GaPO4 [C2221], at 300 K | r2SCAN | cubic forces at classical thermal displacements percent of harmonic 13
VNb5Sn2 [P-4m2] | r2SCAN (remark: doubtful: the cell's symmetry or starting geometry may have kept it from a lower structure) | lattice constant a 5.244 Å | lattice constant c 5.268 Å
rhombohedral Rb3Cu3P2 [R-3m] | r2SCAN+rVV10 | energy above hull 0.0 meV/atom | cohesive energy 3.12 eV/atom | density 4.23 g/cm³
MgHgS2 [C2/c] | PBEsol | energy of formation -0.79 eV per atom
orthorhombic V2SiO4(100) slab [Pnma], terminated by V over 2 O, from the bulk band edges | HSE06 | surface electron affinity 0.51 eV
monoclinic Na2Ti3Cl8 [C2/m] | r2SCAN+U | highest phonon frequency 308 cm-1 | highest longitudinal phonon frequency at gamma 308 cm-1 | mean phonon frequency 169 cm-1 | Debye temperature of the mean phonon frequency 324 K | widest phonon gap 0 cm-1 | zero point energy 31.4 meV/atom
orthorhombic CsLi2Br3 [Immm] | HSE06 | theoretical least direct gap 5.61 eV | theoretical band gap with spin-orbit coupling 5.53 eV
tetragonal ZrV2Ga4 [I4/mmm] | r2SCAN + spin-orbit coupling | orbital moments (spins along c, V) -0.024 μB | orbital moments (spins along a, V) -0.021 μB
tetragonal Dy2InGe2(310) slab [P4/mbm] | r2SCAN | work function 3.58 eV
Sc6WBi2 [P-62m] | r2SCAN | mean Bader basin volume (Sc) 13.8 Å³ | mean Bader basin volume (W) 47.4 Å³ | mean Bader basin volume (Bi) 42.2 Å³
monoclinic CsCaTiCl6 [C2] | r2SCAN+U+rVV10 | nearest neighbours (Ti–Cl) 2.43 Å | nearest neighbours (Ca–Cl) 2.70 Å | nearest neighbours (Cs–Cl) 3.42 Å
rhombohedral Sr2SbI [R-3m] | r2SCAN+rVV10 | mean electron mass 0.39 electron masses
Pnma Sb2S3(100) on R-3c LaAlO3(10-14) | r2SCAN+rVV10 with HSE06 band edges | valence offset (film less substrate) 1.85 eV | conduction offset (film less substrate) -1.61 eV
tetragonal V4Ru3Rh [P4/mmm] | r2SCAN (remark: metallic, and in good metals electrons carry most of the heat) | bulk over shear modulus 2.92 | longitudinal sound speed 6.19 km/s | transverse sound speed 3.00 km/s | mean sound speed 3.37 km/s | Debye temperature 421 K | minimum lattice thermal conductivity 1.2 W/(m K)
rhombohedral Ba2SrMg9 [R-3m] | r2SCAN | reflectance (450 nm) 66 % | reflectance (550 nm) 64 % | reflectance (633 nm) 66 % | reflectance (650 nm) 67 %
rhombohedral K2LiAlF6 [R-3m] | r2SCAN + spin-orbit coupling | valence spin splitting 0.00 meV | valence spin splitting coefficient α 0.00 eV Å | conduction spin splitting 0.00 meV | conduction spin splitting coefficient α 0.00 eV Å
monolayer BiOBr on Ti3C2Cl2 | r2SCAN+rVV10 with HSE06 band edges (remark: this method failed a lab check: a barrier's change between two contacts, against spectra) | hole barrier 3.23 eV
Ba3Ag4Zn4 [Immm] | r2SCAN (remark: metallic, and in good metals electrons carry most of the heat) | bulk over shear modulus 4.44 | longitudinal sound speed 2.85 km/s | transverse sound speed 1.19 km/s | mean sound speed 1.34 km/s | Debye temperature 134 K | minimum lattice thermal conductivity 0.33 W/(m K)
tetragonal BeGa2S4 [I-42m] | r2SCAN | distance to the next valence band 0.00 eV
rhombohedral SrIrF6 [R-3] | r2SCAN | mean electron mass 16.00 electron masses
orthorhombic Y2ZnRuO6 [Pbcm] | r2SCAN | density 5.97 g/cm³ | energy above competing phases 52 meV/atom | cohesive energy 5.91 eV/atom
Tl2NiTiO6 [C2/m] | r2SCAN+U | electron mass (at 5° from c) 0.31 m_e | electron mass (along b) 0.35 m_e | electron mass (at 5° from the normal to the bc plane) 0.42 m_e
YScRhZn [F-43m] | r2SCAN | interband ε2 (3 eV) 8.5 | interband ε2 (5 eV) 9.1
Tl (10-10) on a LiTl (110) substrate | r2SCAN+rVV10 | work of separation 0.912 J/m² | shortest distance across 2.81 Å | contact potential -0.00398 eV